Computed values

Q: What does r²SCAN give for Zr2Nb2Au [I4/mmm]?
A: The energy above hull (E_hull) is 2 meV per atom, the crystal binding energy relative to isolated atoms is 5.80 eV atom⁻¹, the N(E_F) is 0.83 per eV per atom, the bare electronic specific heat coefficient γ is 9.80 mJ/(mol K²), the density ρ is 9.59 g/cc and the spin-orbit-corrected formation energy per atom is -0.286 eV atom⁻¹.